DFT results

* Sr4AsS2Cl (I4/mmm): r²SCAN+rVV10 electron effective mass m<sub>n</sub>* (density of states) 0.75 mₑ, effective density of states for electrons at T = 300 K 1.6e+19 per cm³, energy difference between the first and second conduction bands 0.00 eV, hole effective mass m<sub>p</sub>* 0.58 mₑ, hole density-of-states effective mass 0.97 mₑ, effective density of states at the valence band edge at 300 K 2.4e+19 per cm³
* TaGeP (P4/nmm, No. 129): HSE03 lowest zone-center optical phonon frequency (negative if imaginary) 88.82 cm⁻¹
* P63mc MgTe(10-10) on F-43m BP(110): r²SCAN+rVV10 work of interfacial separation 0.60 J/m^2, shortest nearest-neighbor distance across the interface 2.35 angstrom, interface dipole -0.04 eV
* Rb<sub>4</sub>Au<sub>2</sub>BiP (Amm2, No. 38): r²SCAN+rVV10 shifted to the HSE06 gap refractive index for 589 nm light polarised parallel to the a-axis 3.61, real part of the refractive index for E ∥ b at 589 nm 3.11, RI at 589 nm (along c) 3.72
* Y8GaGe3Se4 (R-3m): r²SCAN+rVV10 formation energy -1.56 eV/atom
* ordered MgSe<sub>0.8</sub>S<sub>0.2</sub> (Immm, No. 71): r²SCAN S-site V<sub>zz</sub> 1.24 ×10²¹ V/m², EFG asymmetry parameter η at the S site 0.44, magnitude of the S quadrupole coupling constant 2.08 MHz, highest pure quadrupole resonance frequency of sulfur 1.07 MHz
* ZrMo<sub>4</sub> (I4/m, No. 87): r²SCAN ρλ along the worst axis 9.71 ×10⁻¹⁶ Ω m²
* cubic SrHg(110) on a cubic SrF<sub>2</sub>(110) substrate, lattice match 2: r²SCAN+rVV10 shortest nearest-neighbor distance across the interface 2.46 angstrom, interface dipole 2.17 eV
* ordered InSb<sub>0.25</sub>As<sub>0.75</sub> (P-43m, No. 215): r²SCAN+rVV10 450 nm reflectance 36 %, 550 nm reflectance 38 %, 633 nm reflectance 41 %, 650 nm reflectance 41 %
* Co<sub>4</sub>Ta<sub>2</sub>Si<sub>3</sub>Ge (Amm2, No. 38), keeping the Co<sub>4</sub>V<sub>2</sub>Si<sub>3</sub>Ge lattice: r²SCAN DOS within ~0.2 eV of E<sub>F</sub> 0.455 states/eV per atom
* NiTa<sub>2</sub>O<sub>6</sub> (P321, No. 150): r²SCAN+U ratio of bulk to shear moduli (K/G) 2.07, longitudinal sound velocity 6.53 km s⁻¹, transverse acoustic velocity 3.54 km s⁻¹, mean sound velocity v<sub>m</sub> 3.95 km s⁻¹, Debye temperature 529 K, minimum lattice contribution to the thermal conductivity 1.5 W/mK
* PbSnSSe (R3m, No. 160): PBEsol bulk modulus K 57 GPa